When Fe3Sn (I4/mmm) is calculated with DFT (r2SCAN), the absorption cross section per particle volume (C<sub>abs</sub>/V) for a small sphere immersed in water, 400 to 700 nm is 18 μm²/μm³ and the absorption cross section per particle volume (C<sub>abs</sub>/V) for a small sphere immersed in water, 700 to 1350 nm is 6.3 μm²/μm³.
We ran DFT (r2SCAN) on SmRh<sub>6</sub>Ge<sub>4</sub> (P-6m2, no. 187) and found that its absorption cross section per particle volume (C<sub>abs</sub>/V) for a small sphere immersed in water, 400 to 700 nm is 14 μm²/μm³ and its absorption cross section per particle volume (C<sub>abs</sub>/V) for a small sphere immersed in water, 700 to 1350 nm is 4.4 μm²/μm³.
When BaAuGa<sub>2</sub>Ge (P4mm, no. 99) is calculated with DFT (r2SCAN), the absorption cross section per particle volume (C<sub>abs</sub>/V) for a small sphere immersed in water, 400 to 700 nm is 17 μm²/μm³ and the absorption cross section per particle volume (C<sub>abs</sub>/V) for a small sphere immersed in water, 700 to 1350 nm is 5.5 μm²/μm³.
We ran DFT (r2SCAN) on La<sub>2</sub>Ni<sub>3</sub>PtAs<sub>4</sub> (P-4m2, no. 115) and found that its absorption cross section per particle volume (C<sub>abs</sub>/V) for a small sphere immersed in water, 400 to 700 nm is 17 μm²/μm³ and its absorption cross section per particle volume (C<sub>abs</sub>/V) for a small sphere immersed in water, 700 to 1350 nm is 7.1 μm²/μm³.
We ran DFT (r2SCAN) on Ti4RuZn3 (P4/mmm) and found that its absorption cross section per particle volume (C<sub>abs</sub>/V) for a small sphere immersed in water, 400 to 700 nm is 13 μm²/μm³ and its absorption cross section per particle volume (C<sub>abs</sub>/V) for a small sphere immersed in water, 700 to 1350 nm is 3.8 μm²/μm³.
We ran DFT (r2SCAN) on CsCl-type YCu and found that its absorption cross section per particle volume (C<sub>abs</sub>/V) for a small sphere immersed in water, 400 to 700 nm is 30 μm²/μm³ and its absorption cross section per particle volume (C<sub>abs</sub>/V) for a small sphere immersed in water, 700 to 1350 nm is 6.0 μm²/μm³.
We ran DFT (r2SCAN) on Ca<sub>2</sub>CoZnN (P4/mmm, no. 123) and found that its absorption cross section per particle volume (C<sub>abs</sub>/V) for a small sphere immersed in water, 400 to 700 nm is 26 μm²/μm³ and its absorption cross section per particle volume (C<sub>abs</sub>/V) for a small sphere immersed in water, 700 to 1350 nm is 9.7 μm²/μm³.
When YNi<sub>3</sub>Ga<sub>2</sub> (P6/mmm, no. 191) is calculated with DFT (r2SCAN), the absorption cross section per particle volume (C<sub>abs</sub>/V) for a small sphere immersed in water, 400 to 700 nm is 20 μm²/μm³ and the absorption cross section per particle volume (C<sub>abs</sub>/V) for a small sphere immersed in water, 700 to 1350 nm is 5.2 μm²/μm³.
When BaCaCuGeSi2 (Fmmm) is calculated with DFT (r2SCAN), the absorption cross section per particle volume (C<sub>abs</sub>/V) for a small sphere immersed in water, 400 to 700 nm is 11 μm²/μm³ and the absorption cross section per particle volume (C<sub>abs</sub>/V) for a small sphere immersed in water, 700 to 1350 nm is 4.7 μm²/μm³.
We ran DFT (r2SCAN) on ZrTi<sub>2</sub>Ni<sub>4</sub>P<sub>4</sub> (Pm, no. 6) and found that its absorption cross section per particle volume (C<sub>abs</sub>/V) for a small sphere immersed in water, 400 to 700 nm is 13 μm²/μm³ and its absorption cross section per particle volume (C<sub>abs</sub>/V) for a small sphere immersed in water, 700 to 1350 nm is 4.2 μm²/μm³.
When Hf2Fe3Si (P63/mmc) is calculated with DFT (r2SCAN), the absorption cross section per particle volume (C<sub>abs</sub>/V) for a small sphere immersed in water, 400 to 700 nm is 12 μm²/μm³ and the absorption cross section per particle volume (C<sub>abs</sub>/V) for a small sphere immersed in water, 700 to 1350 nm is 3.7 μm²/μm³.
When WMo<sub>2</sub> (P-1, no. 2) is calculated with DFT (r2SCAN), the absorption cross section per particle volume (C<sub>abs</sub>/V) for a small sphere immersed in water, 400 to 700 nm is 9.2 μm²/μm³ and the absorption cross section per particle volume (C<sub>abs</sub>/V) for a small sphere immersed in water, 700 to 1350 nm is 4.9 μm²/μm³.